Calculated properties

At the r2SCAN+rVV10 and r2SCAN level, MgCd2Te3 in Cc shows a stiffness coefficient c11 of 62.6 GPa, a stiffness coefficient c12 of 32.3 GPa, a stiffness coefficient c13 of 28.7 GPa, a stiffness coefficient c22 of 62.7 GPa, a stiffness coefficient c23 of 28.7 GPa and a stiffness coefficient c33 of 66.7 GPa.
According to r2SCAN meta-GGA, V4Si2CN in P-3m1 has a computed band gap of 0.00 eV.
At the r2SCAN meta-GGA level, Al2Sr3Ge3 in Cmcm shows a ρ × λ (worst axis) of 301 ×10⁻¹⁶ Ω m².
At the PBEsol+DMFT at 600 K level, VTiCa2N4 in P2_1/m (double counting: following, bands: pbesol, kelvin: 600) shows a magnetic-ion PDOS normalized to the total DOS at the poorer DMFT gap edge (0 when the gap is absent or determined by a wide band) of 0.00 %.
At the r2SCAN meta-GGA level, the O_{S}–Cl_{S} complex in 2H-WS2 shows a (0/+) level relative to the valence band maximum of 0.84 eV.
At the r2SCAN meta-GGA level, Th3Te in P4/nmm shows a shear modulus μ of 23 GPa and an E-modulus of 62 GPa.
At the r2SCAN meta-GGA level, Ca6Mg5Al2Si11O36 in P1 shows a stiffness coefficient c45 of -11.8 GPa, a stiffness coefficient c46 of -2.8 GPa and a stiffness coefficient c56 of -2.2 GPa.
At the r2SCAN+rVV10 level, the (131) face of Sn5Se6 in C2/m (Sn5Se6-terminated, with Sn5Se6 beneath) shows an E_surf of 0.33 J/m^2.
At the r2SCAN+rVV10 level, amorphous Sn62Zn38 oxide (remark: a learned potential made the glass; this method failed its lab check; its conductivities tend to be low) shows a 600 K thermal conductivity by the Allen-Feldman (AF) method of 0.906 W/m-K.
According to r2SCAN meta-GGA, Pb3CrLa5 in P-62m has an orbital-resolved DOS at E_F for La 5d (eV⁻¹ per La atom) of 1.01, an orbital-resolved DOS at E_F for La 4f (eV⁻¹ per La atom) of 0.068, an orbital-resolved DOS at E_F for Cr 3d (eV⁻¹ per Cr atom) of 0.15, an orbital-resolved DOS at E_F for Pb 6s (eV⁻¹ per Pb atom) of 0.015 and an orbital-resolved DOS at E_F for Pb 6p (eV⁻¹ per Pb atom) of 0.18.
At the r2SCAN meta-GGA level, Co2Ta3Zr in Fmm2 shows a mean Bader charge on zirconium atoms of 1.24 e, a mean Bader charge on tantalum atoms of 0.48 e and a mean Bader charge on cobalt atoms of -1.34 e.
According to r2SCAN meta-GGA, Ag2AuGaF6 in C2/m has an E above hull of 42 meV per atom, a cohesive energy of 3.52 eV atom⁻¹, a mass density of 7.08 g/cc and a formation enthalpy with spin-orbit coupling of -1.787 eV atom⁻¹.